ErAlB2O6 (space group R-3); r2SCANh; maximum local spin moment 2.931 μ_B
monoclinic C16H28CuN2O2 (space group C2/c), -2.25% biaxial strain in the (100) plane, other dimensions held; HSE06+D3; maximum local spin moment 0.692 μ_B
trigonal cesium strontium manganese bromide Cs2SrMnBr6 (space group P-3m1); DFT-HSE06; maximum local spin moment 4.675 μ_B
rhombohedral LiMn2IO6 (space group R3); PBEsol+SOC; maximum local spin moment 4.188 μ_B; maximum on-site orbital magnetic moment (absolute value) 0.026 μ_B
rhombohedral cesium silver cerium chloride CsAg2CeCl6 (space group R3); PBE0; maximum local spin moment 0.981 μ_B
tetragonal Cs2VCl5Br (space group I4mm); DFT-HSE06; maximum local spin moment 1.182 μ_B
trigonal NaCuMnTeSe (space group P3m1), 1 + 1 superlattice; vdW-DF-C09; maximum local spin moment 4.384 μ_B
cubic thallium nickel fluoride TlNiF3 (space group Pm-3m), on the lattice of TlPdF3; TM; maximum local spin moment 1.785 μ_B
monoclinic Cu2NiSiS3Te (space group Cm); DFT-HSE06; maximum local spin moment 1.527 μ_B
tetragonal rubidium chromium oxide Rb3CrO4 (space group I-42m), on the lattice of K3CrO4; DFT-HSE06; maximum local spin moment 0.942 μ_B
rhombohedral manganese palladium sulfide MnPdS2 (space group R-3m), (10-10) slab, 3.6 Å film; HISS; maximum local spin moment 3.871 μ_B